Calculated properties

Crystal & Symmetry & Method & High-frequency dielectric constant ε∞ (r2SCAN) \\
\hline
Sr3Si4P6 & P21/m & r2SCAN meta-GGA & 8.46 \\
ZnCdMg14O16 & P4/mmm & r2SCAN meta-GGA & 3.22 \\
ZrBaN2 & P4/nmm & r2SCAN meta-GGA & 6.76 \\
MgSn(BO3)2 & R-3 & r2SCAN meta-GGA & 3.18 \\